DFT results

Calculations on trigonal calcium iodide CaI2 (P-3m1) with AMSET without the carriers' screening of phonons (r2SCAN's bands fitted to HSE06's, with spin-orbit coupling) yield a relative contribution of polar optical phonons to hole scattering in the pure crystal at 600 K of 96 %, a best-to-worst-axis S²σ ratio at 600 K from AMSET, at the hole concentration that maximises the best-axis S²σ of 1.9, a peak thermoelectric power factor (PF) for holes along the most favorable axis calculated with AMSET at 600 K of 4.2 μW/(cm K²), an AMSET electrical conductivity at 600 K for a hole concentration of 10¹⁹ cm⁻³ of 8 S/cm and a hole drift mobility μ computed using AMSET at a carrier density of 10¹⁹ cm⁻³ and 600 K of 5 cm² V⁻¹ s⁻¹.